Calculated properties

[DFT-PBEsol] ZrTi3Co4Si4 (I4mm, tetragonal): bulk modulus = 180 GPa
[r²SCAN+rVV10] Rb3Sc3HfS8 (R-3m, rhombohedral): energy of formation = -2.01 eV per atom
[r²SCAN+rVV10] film of cubic NbN (100) on cubic GaSb (100) (remark: this method failed a lab check: work of separation): work of separation = 1.16 J/m²
[r²SCAN shifted to the HSE06 gap+SOC] K2BaBiH (P4/mmm, tetragonal): refractive index at long wavelengths = 2.86, electronic permittivity = 8.19, refractive index at 589 nm = 3.19, birefringence at long wavelengths = 0.527, birefringence at 589 nm = 0.292, onset of direct absorption at 1 per μm = 0.69 eV
[DFT-r2SCAN] Sr2Cu3GaGe4 (P-4m2, tetragonal): bulk modulus = 76 GPa
[r²SCAN+SOC] Y2SnTe4 (C2/m, monoclinic), electron transport (remark: The undoped crystal's own electrons and holes change the coefficient by 10 μV/K or more up to 10¹⁸ per cm³ at 600 K and up to 10¹⁹ at 900 K, and the second set's often at heavier doping and lower temperature too. Those values hang on the gap, and on giving electrons and holes the same relaxation time. r2SCAN usually makes a gap too narrow. HSE06 gives these bands a gap of 0.77 eV): highest power factor over relaxation time (300 K) = 14 ×10¹⁰ W/(m K² s), highest power factor over relaxation time (600 K) = 34 ×10¹⁰ W/(m K² s), highest power factor over relaxation time (900 K) = 53 ×10¹⁰ W/(m K² s)
[r²SCAN+U] SrCo3(P2O7)2 (P2_1/c, monoclinic): elastic constant (C11) = 153 GPa, elastic constant (C12) = 63.1 GPa, elastic constant (C13) = 72.8 GPa, elastic constant (C22) = 134 GPa, elastic constant (C23) = 69.5 GPa, elastic constant (C33) = 204 GPa
[r²SCAN+rVV10] amorphous 71.8TiO2·28.2Ta2O5 (remark: a learned potential made the glass): harmonic heat capacity (100 K) = 0.161 J/(g K), harmonic heat capacity (150 K) = 0.250 J/(g K), harmonic heat capacity (200 K) = 0.320 J/(g K), harmonic heat capacity (250 K) = 0.373 J/(g K), harmonic heat capacity (300 K) = 0.413 J/(g K), harmonic heat capacity (400 K) = 0.465 J/(g K)
[DFT-r2SCAN] Ag2ScGaS4 (I-4) (remark: without LO-TO splitting): top optical phonon = 361 cm⁻¹
[DFT-r2SCAN] BaSnGe (P63/mmc): colour CIELAB (L*) = 74, colour CIELAB (a*) = 1, colour CIELAB (b*) = -3, colour CIELAB (C*) = 3
[r²SCAN+rVV10] Th4PSe2S (P2/m): volume = 25.1 Å³ per atom
[r²SCAN+rVV10] Pt2BiTe (P-3m1, trigonal): permittivity at 633 nm (ε1) = -7.5, permittivity at 633 nm (ε2) = 28
[DFT-r2SCAN] Zn2Ga5Sn (Immm, orthorhombic): colour CIELAB (L*) = 95, colour CIELAB (a*) = 0.00, colour CIELAB (b*) = -1, colour CIELAB (C*) = 1
[PET-MAD-S 1.6 (machine-learned potential)] niobium arsenide (I4_1md, tetragonal), +5.4% shear deformation between [100] and [001]: lowest optical phonon at the zone centre (negative if imaginary) = 146.4 cm⁻¹
[HSE06+SOC] ordered Ga0.75Al0.25P (P-43m, cubic), electron transport: Seebeck coefficient at 300 K (doping 1e+18 per cm³) = -518 μV/K, Seebeck coefficient at 300 K (doping 1e+19 per cm³) = -321 μV/K, Seebeck coefficient at 300 K (doping 1e+20 per cm³) = -138 μV/K, Seebeck coefficient at 300 K (doping 1e+21 per cm³) = -44 μV/K
[DFT-r2SCAN] Ir4ZnSn7 (Fd-3m, cubic), large pair separation (remark: doubtful): density of states within about 0.4 eV of the Fermi level = 0.500 states/eV per atom, interaction energy of the pair (negative for attraction) = 0.003 eV